With r2SCAN meta-GGA, we obtain for CuLi6N3Ni2 [R-3, #148] a net spin moment of 0.00 μB per atom.
Calculations on BaSr2NiO4 [C2/c] with vdW-DF-cx yield a net spin moment of 0.25 μB per atom.
With r2SCAN+rVV10, we obtain for AgGa4P3Se2 [C2, #5] a net spin moment of 0.00 μB per atom.
With r2SCAN+rVV10, we obtain for InS3Sc [Cmc2_1, #36] a net spin moment of 0.00 μB per atom.
With r2SCAN+rVV10, we obtain for FeFr2Se2 [Ibam, #72] a net spin moment of 0.80 μB per atom.
Calculations on F7GaPd [P-1, #2] with rev-vdW-DF2 yield a net spin moment of 0.00 μB per atom.
With r2SCAN+rVV10, we obtain for Bi2NaZn2 [P-3m1, #164] a net spin moment of 0.00 μB per atom.
With HSE06 hybrid DFT, we obtain for Y4Ti3SnO14 [R-3m] a net spin moment of 0.00 μB per atom.
With r2SCAN meta-GGA, we obtain for Li2S2V [P-3m1, #164] a net spin moment of 0.00 μB per atom.
With r2SCAN meta-GGA, we obtain for Ti4V [P-1, #2] a net spin moment of 0.00 μB per atom.
Calculations on LiRb2S6U2 [C2/m, #12] with r2SCAN+rVV10 yield a net spin moment of 0.27 μB per atom.
With r2SCAN meta-GGA, we obtain for Ag2GeO3 [P2_12_12_1, #19] a net spin moment of 0.00 μB per atom.
With r2SCAN meta-GGA, we obtain for Ca2O4Rh [Cmmm, #65] a net spin moment of 0.00 μB per atom.
With HSE06 hybrid DFT, we obtain for AlMn [P4/mmm, #123] (spins parallel) a net spin moment of 1.66 μB per atom.
Calculations on stibiocolumbite (NbO4Sb) with r2SCANh yield a net spin moment of 0.00 μB per atom.
Calculations on In5LiS4Se4 [P-42m, #111] with r2SCAN+rVV10 yield a net spin moment of 0.00 μB per atom.
With r2SCAN meta-GGA, we obtain for C3Ta2W [P6_3mc, #186] a net spin moment of 0.00 μB per atom.
With r2SCAN meta-GGA, we obtain for Ga4Y3Zn7 [C2/m, #12] a net spin moment of 0.00 μB per atom.
With r2SCAN+D3(BJ), we obtain for HfTiBr6 [P-31m] (+1.5% biaxial strain in the (11-20) plane) (remark: doubtful: the run may have ended in a false, metastable or unconverged electronic or spin state) a net spin moment of 0.08 μB per atom.
With r2SCAN meta-GGA, we obtain for AlRh8 [I4/mmm, #139] a net spin moment of 0.21 μB per atom.
Calculations on Hg3S2Se4Zn3 [P-42_1m, #113] with r2SCAN+rVV10 yield a net spin moment of 0.00 μB per atom.
With r2SCAN meta-GGA, we obtain for MoNi9Zn2 [P4/mmm] a net spin moment of 0.00 μB per atom.
Calculations on GaGe2Sb [I-42d] with r2SCAN+rVV10 yield a net spin moment of 0.00 μB per atom.
Calculations on SSi [Pnma, #62] with optB86b-vdW yield a net spin moment of 0.00 μB per atom.
With r2SCAN+U, we obtain for Ag5CuF8 [I-4] a net spin moment of 0.14 μB per atom.
Calculations on GdNiGe3 [Cmmm] with r2SCAN meta-GGA yield a net spin moment of 0.00 μB per atom.
With HSE06 hybrid DFT, we obtain for TiZrVS6 [P3m1] (on the lattice of HfZrVS6) a net spin moment of 0.11 μB per atom.
With r2SCAN meta-GGA, we obtain for NbO12P4 [C2/c, #15] a net spin moment of 0.00 μB per atom.
Calculations on CdCl6CrTl [P312, #149] with DFT-LDA yield a net spin moment of 0.33 μB per atom.
Calculations on FTa [P-1, #2] with r2SCAN meta-GGA yield a net spin moment of 0.00 μB per atom.
Calculations on Al2OY4 [I4/mmm, #139] with r2SCAN meta-GGA yield a net spin moment of 0.00 μB per atom.
With r2SCAN meta-GGA, we obtain for N2TaW [P6_3/mmc, #194] a net spin moment of 0.00 μB per atom.